Computed values

CuNiSb2Sr2 [P-6m2] | r2SCAN+rVV10 | Sb 5p orbital occupancy per atom 4.5 | mean energy of the filled antimony 5p states measured from the Fermi level -2.51 eV
CH3NH3SnI3 [Pm] | r2SCAN+rVV10 | N 2p orbital occupancy per atom 3.6 | occupied N 2p band center relative to the valence band maximum -10.38 eV | H 1s orbital occupancy per atom 0.5 | occupied H 1s band center relative to the valence band maximum -8.23 eV | Sn 5s orbital occupancy per atom 1.9 | occupied Sn 5s band center relative to the valence band maximum -6.59 eV
NTi4 [Pm-3m] | r2SCAN | Ti 3d orbital occupancy per atom 2.8 | mean energy of the filled titanium 3d states measured from the Fermi level -1.26 eV | N 2p orbital occupancy per atom 4.2 | mean energy of the filled nitrogen 2p states measured from the Fermi level -4.94 eV
Mg2RhPd [P4/mmm] | r2SCAN | Rh 4d orbital occupancy per atom 8.9 | mean energy of the filled rhodium 4d states measured from the Fermi level -1.80 eV | Pd 4d orbital occupancy per atom 9.7 | mean energy of the filled palladium 4d states measured from the Fermi level -3.01 eV
ordered Cd0.5Zn0.5Te [I-42d] | r2SCAN+rVV10 | Cd 4d orbital occupancy per atom 10 | occupied Cd 4d band center relative to the valence band maximum -8.40 eV | Zn 3d orbital occupancy per atom 10 | occupied Zn 3d band center relative to the valence band maximum -6.81 eV | Te 5s orbital occupancy per atom 1.9 | occupied Te 5s band center relative to the valence band maximum -11.00 eV
BiSn2Ti8 [C2/m] | r2SCAN | Ti 3d orbital occupancy per atom 3.0 | mean energy of the filled titanium 3d states measured from the Fermi level -1.32 eV | Sn 5s orbital occupancy per atom 1.4 | mean energy of the filled tin 5s states measured from the Fermi level -8.19 eV | Sn 5p orbital occupancy per atom 3.2 | mean energy of the filled tin 5p states measured from the Fermi level -3.05 eV
Rh2Sn3Zr3 [P-62m] | r2SCAN | Sn 5p orbital occupancy per atom 2.8 | mean energy of the filled tin 5p states measured from the Fermi level -3.35 eV
La5CoAl2 [Pbam] | r2SCAN | Al 3p orbital occupancy per atom 2.1 | mean energy of the filled aluminum 3p states measured from the Fermi level -1.05 eV